First-principles data

At the r²SCAN level, the (101) face of Nb5Co (Cmmm, No. 65) (NM calculation) shows a specific surface energy of 2.51 J/m².

According to r2SCAN+rVV10, C22H28I2N4O2PtS2 (P-1, No. 2) has an n-type DOS effective mass of 6.0 m₀, a conduction-band effective DOS at 300 K of 3.7e+20 cm⁻³, an energy difference between the first and second conduction bands of 0.01 eV, a valence-band hole effective mass of 21 m₀, a density-of-states mass md* for holes of 12 m₀ and an effective density of states at the valence band edge at 300 K of 1e+21 cm⁻³.

At the HSE06 level, CaMg3O4 (Pm-3m, No. 221) shows a calculated smallest direct gap of 5.29 eV.

At the r²SCAN level, Ir3Te4Se2 (C2/m) shows a Re(ε) at 633 nm of 16 and an imaginary part of the dielectric function at 633 nm of 13.

At the RPBE level, the (100) surface of Hf4GaSi (P4/mcc) shows a RPBE molecular adsorption energy of N2 of -3.25 eV.

According to N12, Li3H3P2 (Pm) has a calculated VBM–CBM gap of 1.98 eV.

At the HSE06 level, a defect pair of a vacancy and a vacancy in elemental silicon-I (remark: at or just beyond a band edge in HSE06) shows a (+1/+2) level relative to the valence band maximum of -0.07 eV and a (+1/+2) level's depth below the conduction band minimum of 1.22 eV.

At the Meep, on r2SCAN level, Pr4SiTe3 (I4/mmm, No. 139) shows a wire-grid polarisation extinction ratio for 365 nm light of 16.1 dB and a wire grid polarizer transmission (365 nm) of 71 %.

At the r²SCAN level, Co3Sn6RuTe6 (R-3) shows a theoretical density of 7.47 g/cc, a decomposition energy ΔEd (compound minus competing phases) of 24 meV atom⁻¹, a cohesive energy of 3.56 eV/atom and a DOS at the Fermi level of 0.41 per eV per atom.

According to HSE06, a defect pair of C incorporated on the N sublattice and a vacancy on the B sublattice in h-boron nitride (remark: C_N–v_B(0) can rearrange into a lower defect; C_N–v_B can rearrange into a lower defect) has a metastable (−1/0) level relative to the valence band maximum of 2.50 eV and a metastable (−1/0) level's depth below the conduction band minimum of 3.05 eV.

According to GGA-PBEsol, Cu8GaGe2 (Immm, No. 71) (remark: without LO-TO splitting) has a maximum zone-center phonon frequency (no LO-TO splitting) of 256 cm-1.

According to MACE-MPA-0 (machine-learned potential), PbGeTe6 (P4/mmm, No. 123) has a Hill shear modulus of 16.83 GPa, a VRH Young's modulus of 44.42 GPa, an elastic constant C11 of 98.85 GPa, an elastic constant C12 of 17.55 GPa, an elastic constant C13 of 8.20 GPa and an elastic constant C33 of 104.7 GPa.

At the r²SCAN level, the (110) face of Eu3Al2P4 (C2/c, No. 15) (top layer Eu, then P) shows a local magnetic moment of the topmost Eu atoms of 6.87 Bohr magnetons.

According to r²SCAN, Y2Pt3AuGa4 (P-4m2) has a zz component of the Y electric-field-gradient tensor in its principal axis system of 4.63 ×10²¹ V/m² and a quadrupole asymmetry parameter for yttrium of 0.15.

At the r²SCAN level, LaY3B24 (Cmmm, No. 65) shows an optical reflectivity R at 450 nm of 26 %, an optical reflectivity R at 550 nm of 16 %, an optical reflectivity R at 633 nm of 7 % and an optical reflectivity R at 650 nm of 14 %.

According to r²SCAN, Pt4Sn5 (P63/mmc, No. 194) has an average volume per atom of 21.1 Å³ per atom.

At the r²SCAN level, ScPt2Sn (Fm-3m) shows a theoretical density of 12.97 g/cc, a decomposition energy ΔEd (compound minus competing phases) of 96 meV atom⁻¹, a cohesive energy of 5.57 eV/atom and a DOS at the Fermi level of 0.47 per eV per atom.

At the revM11 level, SrClI (P4/nmm, No. 129) (same cell size and shape as SrBrI) shows a calculated VBM–CBM gap of 9.24 eV.

At the r2SCAN with HSE06 band edges level, Cr incorporated on the Ge sublattice in beta-germanium(IV) nitride shows an unpaired electron number in the q = +2 state of 0.00, an unpaired electron number in the q = +1 state of 1, an unpaired electron number in the q = 0 state of 2 and an unpaired electron number in the q = -1 state of 3.

According to r²SCAN, La2Mo2C3 (P21/c, No. 14) has a mean energy of the filled carbon 2p states measured from the Fermi level of -3.67 eV.

At the r²SCAN level, CrPt2Al4 (R-3m, No. 166) shows an average volume per atom of 15.3 Å³ per atom.

At the r²SCAN level, ordered In0.5Ga0.5Sb (R3m, No. 160) (remark: without LO-TO splitting) shows a maximum zone-center phonon frequency (no LO-TO splitting) of 214 cm-1.

According to r2SCAN+rVV10 with HSE06 band edges, hexagonal K3Bi(0001) on SiC(111)B (F-43m) has a valence-band offset (K3Bi minus SiC) of 0.365 eV and a conduction-band offset (K3Bi minus SiC) of -1.69 eV.

At the r2SCAN+rVV10 level, (N2H5)4(P4O12) (P-1, No. 2) shows a H 1s electron count per atom (filled states) of 0.4 and a centre of gravity of the occupied H 1s states with respect to the top of the valence band of -6.54 eV.